AlMoO3(PO4) [R-3m, #166] by r2SCAN+rVV10 => volume of the conventional unit cell (hexagonal axes, Z = 6) 742.8 Å³, volume per atom 12.38 Å³
hexagonal LaCl3 [P63/m] by PET-OMat-S (machine-learned potential) => volume of the conventional unit cell (Z = 2) 218.4 Å³
In2SbAs [Ima2, #46] by PBEsol => volume of the conventional unit cell 995.2 Å³, number of formula units Z 8
SnGe3 [P63mc] by GFN1-xTB (tight binding) => volume of the conventional unit cell 209.1 Å³, number of formula units Z 2
1T-Nb2CS2 [P-3m1] by optB86b-vdW => volume of the conventional unit cell 79.70 Å³, number of formula units Z 1, volume per atom 15.94 Å³
BaSrSbI [R3m, #160] by r²SCAN => volume of the conventional unit cell (hexagonal axes) 520.1 Å³, number of atoms in the cell 12
Cs5CrP2H2 [P42/m, #84] by r2SCAN+rVV10 => volume of the conventional unit cell (Z = 2) 712.8 Å³
CdZnO2 [Pmc21] by PET-OMat-S (machine-learned potential) => volume of the conventional unit cell 116.5 Å³, number of formula units Z 2
Fe3RhPd2 intermetallic [Pmm2, #25] by r²SCAN => volume of the conventional unit cell 163.7 Å³, number of atoms in the cell 12
Mo5Ag3 intermetallic [Cmm2, #35] by PET-OMat-S (machine-learned potential) => volume of the conventional unit cell 262.8 Å³, number of atoms in the cell 16
lithium hafnium chloride [P-31m, #162] by LDA => volume of the conventional unit cell 182.3 Å³, number of formula units Z 1
SrZr2NbN5 [Pbca] by r²SCAN => volume of the conventional unit cell (72 atoms) 950.4 Å³
Zn2SeTe [P3m1, #156] by LAK => volume of the conventional unit cell 107.5 Å³, number of formula units Z 1
LaNiSi (lanthanum nickel silicide) [Fdd2, #43] by r²SCAN => volume of the conventional unit cell (24 atoms) 490.3 Å³, volume per atom 20.43 Å³
lanthanum iodide [Cmcm, #63] by r2SCAN+rVV10 => volume of the conventional unit cell (Z = 4) 625.0 Å³, volume per atom 39.06 Å³
Ag3PdAl3 intermetallic [I4mm, #107] by r²SCAN => volume of the conventional unit cell 222.2 Å³, number of atoms in the cell 14
Ta8SiGe3 [P422, #89] by MACE-MPA-0 (machine-learned potential) => volume of the conventional unit cell 200.3 Å³, number of formula units Z 1
Ti5TaC4 (titanium tantalum carbide) [P3m1, #156] by PBE => volume of the conventional unit cell 125.5 Å³, number of atoms in the cell 10
Zr3CrO (zirconium chromium oxide) [Cmcm, #63] by PET-OMat-S (machine-learned potential) => volume of the conventional unit cell (20 atoms) 356.2 Å³
WNi2 intermetallic [I4/mmm, #139] by PET-OMat-S (machine-learned potential) => volume of the conventional unit cell (Z = 2) 74.92 Å³
KIBr2 [P63/mmc, #194] by BEEF-vdW => volume of the conventional unit cell 399.5 Å³, number of atoms in the cell 8
CaCuScTe2S [Cmcm, #63] by r²SCAN => volume of the conventional unit cell (Z = 4) 567.1 Å³
TaW2 intermetallic [P63/mmc, #194] by EAM (force field) => volume of the conventional unit cell (12 atoms) 213.3 Å³
Sr4IrPt3 intermetallic [P-3m1, #164] by r2SCAN+rVV10 => volume of the conventional unit cell 216.6 Å³, number of atoms in the cell 8, volume per atom 27.08 Å³